Task: estimate the r²SCAN result for Cd4 F2 O7 Si2 in P2_1/c.
Answer: unit cell volume (Z = 4) 784.2 Å³

Q: What does r²SCAN give for Ca2Rh2Zn15 in R-3m?
A: The unit cell volume (hexagonal axes) is 890.3 Å³ and the number of formula units Z is 3.

Task: estimate the GGA-PBEsol result for Ba4 Bi3 Li4 Sb1 in I4mm.
Answer: unit cell volume 744.5 Å³ and number of formula units Z 2

Q: What does GGA-PBE give for MnCdPI in P3m1?
A: The unit cell volume is 94.94 Å³ and the number of atoms in the cell is 4.

Q: What does r²SCAN give for Al2 Cu1 Pt4 Zn1 in Cmmm?
A: The unit cell volume is 223.5 Å³ and the number of atoms in the cell is 16.

Q: What does r²SCAN give for Cl1 La2 O4 Sm1 in P4/mmm?
A: The unit cell volume (Z = 1) is 149.7 Å³.

Task: estimate the SevenNet-0 (machine-learned potential) result for Au1 La2 Si2 Zn1 in P-6m2.
Answer: unit cell volume 138.3 Å³ and number of formula units Z 1

Task: estimate the AM05 result for Ir1 Mo2 Rh1 in P4/mmm.
Answer: unit cell volume (Z = 1) 57.17 Å³

Task: estimate the EAM (force field) result for Ti4Al3 in P6/mmm (remark: doubtful: it relaxed to a cell whose proportions differ from the given one's by over 8%).
Answer: unit cell volume 117.3 Å³ and number of atoms in the cell 7

Task: estimate the r2SCAN+rVV10 result for Pb4 S2 Se1 Te1 in Pm.
Answer: unit cell volume 237.1 Å³, number of formula units Z 1 and volume per atom 29.64 Å³

Q: What does r²SCAN give for Au3 Os7 Ta20 in Amm2?
A: The unit cell volume is 1015 Å³, the number of formula units Z is 2 and the volume per atom is 16.91 Å³.

Q: What does PET-OMat-S (machine-learned potential) give for La1 Sc1 Zn2 in P4/mmm?
A: The unit cell volume is 89.93 Å³, the number of atoms in the cell is 4 and the volume per atom is 22.48 Å³.

Q: What does SevenNet-0 (machine-learned potential) give for La2 Ni1 O12 Sr2 W2 in R-3m?
A: The unit cell volume (hexagonal axes, 57 atoms) is 748.5 Å³.

Task: estimate the GGA-PBEsol result for Ag2 Se2 Si1 Te2 Zn1 in C2.
Answer: unit cell volume 417.3 Å³, number of atoms in the cell 16 and volume per atom 26.08 Å³

Task: estimate the GGA-PBEsol result for Heusler YPd2Bi.
Answer: unit cell volume 318.9 Å³ and number of atoms in the cell 16

Task: estimate the HSEsol result for Ge8 Si3 Sn1 in P3m1.
Answer: unit cell volume (Z = 1) 270.4 Å³

Task: estimate the EAM (force field) result for Au5 Cu2 in C2/c.
Answer: unit cell volume 421.0 Å³ and number of formula units Z 4

Task: estimate the GGA-PBE result for Rh (elemental rhodium).
Answer: unit cell volume (4 atoms) 56.15 Å³

Task: estimate the r2SCAN+rVV10 result for As1 Sb1 Sn4 Te2 in P2/m.
Answer: unit cell volume (8 atoms) 227.3 Å³

Q: What does r2SCAN+rVV10 give for As1 Co2 Te2 in P6_3/mmc?
A: The unit cell volume is 189.4 Å³ and the number of formula units Z is 2.

Task: estimate the GGA-PBEsol result for Ag4 Se3 in I4_1/amd.
Answer: unit cell volume 754.7 Å³ and number of atoms in the cell 28

Q: What does MACE-MPA-0 (machine-learned potential) give for Li1 Na1 Ru2 S6 in C2?
A: The unit cell volume is 369.7 Å³ and the number of formula units Z is 2.

Task: estimate the r2SCAN+rVV10 result for Ba3Y3MgSe8 in R-3m.
Answer: unit cell volume (hexagonal axes, 45 atoms) 1344 Å³

Task: estimate the r²SCAN result for Cs2PbSnF6 in P4/mmm.
Answer: unit cell volume 219.0 Å³ and number of atoms in the cell 10